Calculated properties

Within r²SCAN, tetragonal MgNiP in P4/nmm, #129 is found to have an average atomic basin volume of magnesium from Bader analysis of 5.7 Å3, an average atomic basin volume of nickel from Bader analysis of 12.1 Å3 and an average atomic basin volume of phosphorus from Bader analysis of 24.1 Å3.

Within r²SCAN, orthorhombic Y₄SnGeC in Cmcm, #63 is found to have an average atomic basin volume of yttrium from Bader analysis of 17.0 Å3, an average atomic basin volume of tin from Bader analysis of 46.5 Å3, an average atomic basin volume of germanium from Bader analysis of 42.5 Å3 and an average atomic basin volume of carbon from Bader analysis of 17.9 Å3.

tetragonal ordered Pd₃In₀.₇₅Ga₀.₂₅ in P4/mmm, #123 was studied in r²SCAN, where its average atomic basin volume of palladium from Bader analysis equals 16.2 Å3, its average atomic basin volume of indium from Bader analysis equals 14.6 Å3 and its average atomic basin volume of gallium from Bader analysis equals 11.9 Å3.

Sr2Au3Ga4Al in P-4m2 was studied in r²SCAN, where its average atomic basin volume of strontium from Bader analysis equals 18.8 Å3, its average atomic basin volume of gold from Bader analysis equals 27.7 Å3, its average atomic basin volume of gallium from Bader analysis equals 19.1 Å3 and its average atomic basin volume of aluminum from Bader analysis equals 14.3 Å3.

monoclinic Ag₆Ge₂O₇ in P2₁, #4 was studied in r²SCAN, where its average atomic basin volume of silver from Bader analysis equals 18.6 Å3, its average atomic basin volume of germanium from Bader analysis equals 7.7 Å3 and its average atomic basin volume of oxygen from Bader analysis equals 13.0 Å3.

rhombohedral LaNiRhGa in R3m, #160 was studied in r²SCAN, where its average atomic basin volume of lanthanum from Bader analysis equals 22.6 Å3, its average atomic basin volume of nickel from Bader analysis equals 16.1 Å3, its average atomic basin volume of rhodium from Bader analysis equals 21.4 Å3 and its average atomic basin volume of gallium from Bader analysis equals 16.6 Å3.

tetragonal Er₂Ni₂In in P4/mbm, #127 was studied in r²SCAN, where its average atomic basin volume of erbium from Bader analysis equals 15.9 Å3, its average atomic basin volume of nickel from Bader analysis equals 18.9 Å3 and its average atomic basin volume of indium from Bader analysis equals 25.8 Å3.

Within r²SCAN, tetragonal Ta₂Nb₅Mo in I4/mmm, #139 is found to have an average atomic basin volume of tantalum from Bader analysis of 18.8 Å3, an average atomic basin volume of niobium from Bader analysis of 16.8 Å3 and an average atomic basin volume of molybdenum from Bader analysis of 19.4 Å3.